At the r2SCAN meta-GGA level, SrCdTi₂O₆ (space group No. 15) shows a cell volume V of 609.2 Å³ and a number of formula units Z of 4.

At the DFT-LDA level, TaNbWVO8 (space group Pm) shows a unit cell volume of 129.4 Å³ and a number of formula units Z of 1.

According to SevenNet-l3i5 (machine-learned potential), HfGeN₂O (space group No. 9) has a unit cell volume (Z = 4) of 351.9 Å³.

According to r2SCANh+SOC, Sc₃Y₂Al₂N₇ (space group No. 160) has a unit cell volume (hexagonal axes) of 476.3 Å³ and a number of formula units Z of 3.

According to MACE-MPA-0 (machine-learned potential), InBN₂ (space group No. 8) has a unit cell volume (8 atoms) of 98.64 Å³.

At the r2SCAN meta-GGA level, Pd₆Au₃Te (space group No. 11) shows a unit-cell volume of 330.0 Å³, a number of atoms in the cell of 20 and a volume per atom of 16.50 Å³.

At the r2SCAN meta-GGA level, strontium orthostannate (space group No. 55) shows a unit cell volume of 207.3 Å³ and a number of formula units Z of 2.

At the DFT-LDA level, wurtzite zinc selenide shows a conventional cell volume (4 atoms) of 89.00 Å³.

At the SevenNet-0 (machine-learned potential) level, LaNiAs (space group No. 194) shows a unit cell volume of 125.1 Å³, a number of formula units Z of 2 and a volume per atom of 20.84 Å³.

According to r2SCAN meta-GGA, L12 Ni₃Ge has a volume of the unit cell (4 atoms) of 44.09 Å³.

At the rVV10 level, Cu₂Sn₃ZnO₆ (space group No. 99) shows a volume of the unit cell (Z = 1) of 185.3 Å³.

At the DFT-LDA level, In₂SnGeGa₂Te₆ (space group No. 38) shows a conventional cell volume (24 atoms) of 650.4 Å³.

According to DFT-LDA, Ge3N2 (space group R-3m) has a volume of the unit cell (hexagonal axes) of 184.6 Å³, a number of atoms in the cell of 15 and a volume per atom of 12.31 Å³.

According to r2SCAN+rVV10, tetragonal sodium tantalate has a unit-cell volume (10 atoms) of 117.5 Å³.

At the r2SCAN+rVV10 level, Pt₂Te₂Cl₃F (space group No. 1) shows a cell volume V of 185.2 Å³ and a number of formula units Z of 1.

According to PET-MAD-S 1.6 (machine-learned potential), H₂YGaO₄ (space group No. 6) has a volume of the unit cell (Z = 1) of 77.16 Å³.

At the PET-OMAD-S (machine-learned potential) level, Cu2ZnGeSe4 (space group Pmn21) shows a cell volume V of 342.0 Å³, a number of atoms in the cell of 16 and a volume per atom of 21.37 Å³.

At the r2SCAN meta-GGA level, Mg₄ZnGa (space group No. 166) shows a volume of the conventional unit cell (hexagonal axes, Z = 3) of 399.8 Å³.

At the r2SCAN+D3(BJ) level, InSbO₃ (space group No. 148) shows a unit cell volume (hexagonal axes, 30 atoms) of 499.0 Å³ and a volume per atom of 16.63 Å³.

According to BEEF-vdW, L12 Pd₃Sn (space group No. 221) has a unit-cell volume of 67.52 Å³ and a number of atoms in the cell of 4.

According to PET-OMat-S (machine-learned potential), Ba₄MgZnAs₄ (space group No. 23) has a unit cell volume of 641.6 Å³ and a number of formula units Z of 2.

At the r2SCAN+U level, Li2Mo(PO4)2 (space group Cc) shows a volume of the unit cell (52 atoms) of 670.3 Å³.

According to r2SCAN meta-GGA, Ca₂Ag₃AsO₆ (space group No. 12) has a cell volume (24 atoms) of 347.3 Å³.

At the SevenNet-l3i5 (machine-learned potential) level, BaAu3Si (space group I4mm) shows a unit-cell volume (10 atoms) of 233.6 Å³.

According to r2SCAN+rVV10, C₁₄H₁₀Cl₄FeO₂S₇ (space group No. 2) has a cell volume (Z = 2) of 1065 Å³ and a volume per atom of 14.02 Å³.

According to GGA-PBE, RhCu₄Zn (space group No. 65) has a conventional cell volume of 151.8 Å³ and a number of atoms in the cell of 12.

At the r2SCAN meta-GGA level, LuRhPb (space group P-62m) shows a cell volume V (9 atoms) of 188.1 Å³ and a volume per atom of 20.90 Å³.

According to GGA-PBEsol, A15 Nb₃Pt (space group No. 223) has a cell volume V of 134.7 Å³ and a number of atoms in the cell of 8.

According to r2SCAN meta-GGA, Pb₃Hg₃Zn₂Se₈ (space group No. 35) has a unit-cell volume (32 atoms) of 994.9 Å³.

At the GFN1-xTB (tight binding) level, HfSi₂N₄ (space group No. 6) shows a unit cell volume of 176.2 Å³, a number of formula units Z of 2 and a volume per atom of 12.59 Å³.

At the SevenNet-0 (machine-learned potential) level, Ti₂NbN₃ (space group No. 164) shows a volume of the unit cell (Z = 1) of 60.79 Å³ and a volume per atom of 10.13 Å³.

According to HISS+SOC, Mg₃Zr (space group No. 187) has a cell volume of 90.39 Å³, a number of formula units Z of 1 and a volume per atom of 22.60 Å³.